DFT results

r²SCAN predicts that cubic Laves phase HfNi2 (remark: without LO-TO splitting) has a highest-frequency Γ mode without LO–TO splitting of 354 cm-1. r²SCAN predicts that ZrTi2Co (space group Cmcm) has an enthalpy of formation of -0.14 eV atom⁻¹.